{"compound": "Ca9Fe2N8", "space_group": "C2/m, #12", "method": "r2SCAN", "remark": "With all its spins parallel, the crystal lies 60 meV per spin above this order in r2SCAN, which is far more than in the model. So its spins don't follow the model, and none of these values can be relied on", "Curie–Weiss θ [K]": -65}
{"compound": "NiPt", "space_group": "Cmcm, #63", "method": "r2SCAN+SOC", "spin magnetisation [T]": 0.60, "experiment": "NiPt (disordered, Fm-3m): saturation moment per atom 0.25 μB (disordered, vibrating sample magnetometer)"}
{"compound": "Ag4HfF10", "space_group": "I4/m, #87", "method": "r2SCAN", "N(EF) including spin-orbit coupling [per eV per atom]": 0.38}
{"compound": "Bi16O25", "space_group": "I-42m", "method": "r2SCAN+rVV10", "net spin moment [Bohr magnetons per atom]": 0.05}
{"compound": "Sr2Pt3Ga5", "space_group": "Ibam, #72", "method": "r2SCAN", "400–700 nm absorption cross section per volume of a sphere in water in the small-particle limit [μm²/μm³]": 23, "700–1350 nm absorption cross section per volume of a sphere in water in the small-particle limit [μm²/μm³]": 5.4}
{"compound": "MgMnAsO6", "space_group": "P-31c, #163", "method": "r2SCAN+U", "Mn 3d PDOS at EF (states/eV/Mn atom)": 0.21, "As 4s PDOS at EF (states/eV/As atom)": 0.001, "As 4p PDOS at EF (states/eV/As atom)": 0.005, "O 2p PDOS at EF (states/eV/O atom)": 0.50}
{"compound": "Mn2FeCr3O8", "space_group": "R-3m, #166", "method": "r2SCAN+U", "remark": "without LO-TO splitting", "highest optical phonon frequency at Γ [cm⁻¹]": 665}
{"compound": "AgGaI4", "space_group": "I-4, #82", "method": "r2SCAN+rVV10", "Bader volume averaged over Ag sites [Å3]": 25.2, "Bader volume averaged over Ga sites [Å3]": 15.4, "Bader volume averaged over I sites [Å3]": 47.3}
{"compound": "SrPtBi3", "space_group": "Pmn21, #31", "method": "r2SCAN+rVV10", "N(EF) including spin-orbit coupling [per eV per atom]": 0.45}
{"compound": "RhIr2Zn", "space_group": "C2/m, #12", "method": "r2SCAN", "bare conduction-electron plasma energy Ep [eV]": 5.59, "unscreened plasma energy (minimum over polarisation directions) [eV]": 3.55, "Q_LSP (−ε′/ε″) at 633 nm": 0.64, "opaque-surface solar absorptance α_sol [%]": 27, "fraction of daylight transmitted by a 10-nm-thick film [%]": 15, "bandwidth of hyperbolic dispersion [eV]": 0.00}
{"compound": "SrTaO2N", "space_group": "Cc", "system": "at 600 K", "method": "r2SCAN", "cubic-to-harmonic force ratio in percent at classical thermal displacements": 20, "percentage of the inverse lifetime of heat-carrying phonons due to four-phonon collisions": 19, "percent of lattice heat conduction due to interband phonon tunneling": 28}
{"compound": "Co9B2CSn3", "space_group": "P-3m1, #164", "method": "r2SCAN", "remark": "doubtful: a missing or small moment may come from starting with too little spin, or none", "E_form [eV/atom]": 0.06}
{"compound": "Ni2CuSe6", "space_group": "C2/m, #12", "method": "PBEsol", "remark": "without LO-TO splitting", "highest optical phonon frequency at Γ [cm⁻¹]": 266}
{"compound": "thortveitite-type Cd2V2O7", "method": "r2SCAN", "Bader volume averaged over Cd sites [Å3]": 15.2, "Bader volume averaged over V sites [Å3]": 7.4, "Bader volume averaged over O sites [Å3]": 15.6}
{"compound": "Cs3Au2", "space_group": "Pnma", "method": "r2SCAN", "average Bader charge of Cs [e]": 0.67, "average Bader charge of Au [e]": -1.00}
{"compound": "MgGeAs2(001) (I-42d) deposited on InN(11-20) (P63mc)", "method": "r2SCAN+rVV10", "shortest nearest-neighbor distance across the interface [Å]": 1.96}
{"compound": "BaCu5Au7", "space_group": "Imm2", "method": "r2SCAN", "interband ε2 at 0.5 eV": 117, "interband ε2 at 0.75 eV": 78, "interband ε2 at 1 eV": 50, "interband ε2 at 1.25 eV": 30, "interband ε2 at 1.5 eV": 20, "interband ε2 at 2 eV": 13}
{"compound": "TaNb(PO4)3", "space_group": "R3c, #161", "method": "r2SCAN", "hole effective density of states (Nv) at 300 K [cm^-3]": 9.7e+19, "ΔE to next VB (same spin) [eV]": 0.10}
{"compound": "ZnO", "space_group": "P63mc, #186", "method": "r2SCAN", "electron Fröhlich coupling constant": 0.713, "electron-polaron binding energy Eb [meV]": 50, "polaron mass for electrons [m_0]": 0.22, "hole Fröhlich coupling constant": 2.11, "h⁺ polaron binding energy [meV]": 151, "polaron mass for holes [m_0]": 2.9}
{"compound": "WV2TaC4", "space_group": "Pmm2", "method": "PET-OMAD-S (machine-learned potential)", "frequency of the lowest Γ-point optical mode (negative values denote imaginary frequencies) [cm⁻¹]": 68.59}
{"compound": "SiO2", "space_group": "Cmcm, #63", "method": "r2SCAN", "E_form [eV/atom]": -3.00, "experiment": "SiO2 (phase not stated): formation enthalpy -910.7 kJ/mol (298 K)"}
{"compound": "W4Al17", "space_group": "C2/c, #15", "method": "r2SCAN", "Drude plasma energy ħΩ_p [eV]": 2.44, "r.m.s. Fermi speed [×10⁵ m/s]": 3.79, "λ × ρ0 [×10⁻¹⁶ Ω m²]": 37.2, "ωp,min [eV]": 1.50, "plasma frequency along the direction where it is highest [eV]": 2.96, "ρλ product along the best axis [×10⁻¹⁶ Ω m²]": 26.4}
{"compound": "Sc5Rh6Au", "space_group": "Immm", "method": "r2SCAN", "minimum scandium–rhodium bond distance d_min [Å]": 2.68, "minimum rhodium–gold bond distance d_min [Å]": 2.82}
{"compound": "PrAgPb", "space_group": "P63mc, #186", "method": "r2SCAN", "lightness (L*)": 78, "colour parameter a*": 1, "CIELAB b*": 5, "metric chroma C*ab": 5}
{"compound": "HfZr2TiN4", "space_group": "Fmmm", "method": "HSEsol", "remark": "doubtful: it includes the strain energy of another functional's geometry", "total energy with respect to the Pmmm-ordered phase [meV/atom]": -9.309}
{"compound": "Mg2IrSi2", "space_group": "P4/mbm, #127", "system": "Ir-193 Moessbauer spectrometry", "method": "r2SCAN", "Ir isomer shift relative to Ir metal [mm/s]": 0.29}
{"compound": "Fm-3m Rh(111) on P42/mnm MgF2(101)", "method": "r2SCAN+rVV10", "remark": "this method failed a lab check: work of separation", "work of separation [J/m^2]": 0.75}
{"compound": "NaRuO2", "space_group": "C2/m, #12", "method": "SCAN", "remark": "the magnetic order is undecided", "net spin moment [Bohr magnetons per atom]": 0.25}
{"compound": "Ba5PN5", "space_group": "C2/m", "method": "r2SCAN", "calculated band gap Eg [eV]": 0.00}
{"compound": "YMg2Sn3", "space_group": "Cmmm", "method": "r2SCAN", "remark": "metallic, and in good metals electrons carry most of the heat", "K/G": 3.05, "longitudinal speed of sound [km s⁻¹]": 3.82, "transverse wave speed cT [km s⁻¹]": 1.83, "average acoustic velocity [km s⁻¹]": 2.05, "Debye temperature θD [K]": 211, "amorphous limit of the lattice thermal conductivity [W/mK]": 0.50}
{"compound": "GaAl2V3O12", "space_group": "P-1", "method": "HSE06", "calculated band gap Eg [eV]": 4.86}
{"compound": "Ba2NiIrSi2", "space_group": "P-4m2, #115", "method": "r2SCAN+rVV10", "Ba 5d PDOS at EF (states/eV/Ba atom)": 0.46, "Ni 3d PDOS at EF (states/eV/Ni atom)": 0.51, "Ir 5d PDOS at EF (states/eV/Ir atom)": 0.40, "Si 3p PDOS at EF (states/eV/Si atom)": 0.24}